Q: What does r2SCAN+rVV10 give for Ba<sub>2</sub>HfTe<sub>4</sub> [Cmmm, No. 65]?
A: The net magnetic moment is 0.00 μB per formula unit.

Q: What does r2SCAN meta-GGA give for rubidium perchlorate [P2<sub>1</sub>/m, No. 11]?
A: The net magnetic moment per f.u. is 0.00 μB.

Task: estimate the r2SCAN+rVV10 result for Na<sub>2</sub>InAlTe<sub>4</sub> [Pc, No. 7].
Answer: total magnetic moment 0.00 μB/formula unit

Task: estimate the r2SCAN meta-GGA result for VCrNbC3 [C2] (remark: another spin order may be lower).
Answer: net magnetic moment 2.26 μB per formula unit

Task: estimate the r2SCAN meta-GGA result for manganese hexafluorotitanate [R-3, No. 148].
Answer: magnetic moment per formula unit 0.00 μB

Q: What does r2SCAN meta-GGA give for Ti<sub>4</sub>SnC<sub>3</sub> [R-3m, No. 166]?
A: The total magnetic moment is 0.00 μB/formula unit.

Task: estimate the r2SCAN+rVV10 result for HfMnAs [Pnma, No. 62].
Answer: total magnetic moment 0.00 μB per formula unit

Q: What does r2SCAN meta-GGA give for CoIn<sub>3</sub> [P4<sub>2</sub>/mnm, No. 136]?
A: The magnetic moment is 0.00 μB per formula unit.

Q: What does r2SCAN+rVV10 give for CdPo [Fm-3m]?
A: The magnetic moment is 0.00 μB/formula unit.

Q: What does r2SCAN meta-GGA give for TaCo<sub>4</sub>Au [F-43m, No. 216] (remark: doubtful)?
A: The net magnetic moment is 5.96 μB/formula unit.

Task: estimate the r2SCAN meta-GGA result for Be<sub>4</sub>Si<sub>3</sub>C<sub>5</sub> [I-4m2, No. 119].
Answer: magnetic moment per formula unit 0.00 μB

Q: What does DFT (PBEsol) give for Eu<sub>2</sub>AuGe [Fm-3m, No. 225] (remark: another spin order may be lower)?
A: The net magnetic moment per f.u. is 13.42 μB.

Q: What does HSE06 hybrid DFT give for vanadium ditelluride [P6<sub>3</sub>mc, No. 186] (remark: another spin order may be lower)?
A: The net moment per formula unit is 1.54 μB.

Task: estimate the HSE06 hybrid DFT result for lithium triborate [P1, No. 1].
Answer: net magnetic moment 0.00 μB per formula unit

Q: What does DFT (PBEsol) give for Pb<sub>2</sub>FeNbO<sub>6</sub> [Fm-3m, No. 225] (remark: not the ground state)?
A: The total magnetic moment is 4.83 μB/formula unit.

Q: What does r2SCAN meta-GGA give for CaPtP [P-6m2, No. 187]?
A: The net moment is 0.00 μB/formula unit.

Q: What does r2SCAN+rVV10 give for Cs<sub>6</sub>AuSbTe [Imm2, No. 44]?
A: The net moment per formula unit is 0.00 μB.

Task: estimate the r2SCAN meta-GGA result for K2ReI6 [Fm-3m].
Answer: net magnetic moment 0.00 μB per formula unit

Q: What does r2SCAN meta-GGA give for Cd<sub>3</sub>ZnS<sub>4</sub> [P-43m, No. 215]?
A: The magnetic moment is 0.00 μB per formula unit.

Q: What does r2SCAN meta-GGA give for ScZr<sub>3</sub>MoTc<sub>7</sub> [Pmm2, No. 25]?
A: The total magnetic moment is 0.00 μB per formula unit.

Q: What does DFT-LDA give for NiAs-type chromium antimonide (remark: other calculations of this phase find no net moment)?
A: The magnetic moment per formula unit is 2.60 μB.

Task: estimate the MVS result for Cr<sub>4</sub>Zn<sub>2</sub>CS [P-3m1, No. 164] (remark: not the ground state; doubtful).
Answer: net magnetic moment 3.90 μB per formula unit

Task: estimate the vdW-DF3-opt2 result for ZrAsTe [Immm, No. 71].
Answer: magnetic moment per formula unit 0.00 μB

Q: What does GAM give for Pb<sub>3</sub>NiO<sub>4</sub> [R-3c, No. 167] (remark: another spin order may be lower)?
A: The net magnetic moment is 2.0 μB per formula unit.

Task: estimate the DFT (PBE) result for MgLa12Fe6 [Immm] (remark: another spin order may be lower).
Answer: total spin moment per formula unit 1.9 μB

Task: estimate the r2SCAN meta-GGA result for PrGa [Cmcm, No. 63] (remark: 4f moments left out; the magnetic order is undecided).
Answer: total magnetic moment per formula unit 0.2 μB

Task: estimate the PBE+U result for SnMnFe<sub>3</sub>O<sub>7</sub> [P6<sub>3</sub>, No. 173].
Answer: magnetic moment per formula unit 0.00 μB

Q: What does r2SCAN meta-GGA give for CaB<sub>2</sub>C<sub>6</sub> [Cmmm, No. 65]?
A: The magnetic moment per formula unit is 0.00 μB.

Q: What does DFT (PBEsol) give for CoPd2Ni6 [C2/m] (remark: another spin order may be lower)?
A: The total magnetic moment is 6.44 μB per formula unit.

Q: What does DFT (PBEsol) give for polar corundum GaFeO<sub>3</sub> (remark: not the ground state)?
A: The magnetic moment is 4.97 μB/formula unit.

Q: What does DFT-LDA give for ZrMnZn4 [F-43m]?
A: The magnetic moment is 1.00 μB/formula unit.

Task: estimate the r2SCAN+rVV10 result for CdAu<sub>2</sub>Se<sub>2</sub> [C222, No. 21].
Answer: net moment 0.00 μB/formula unit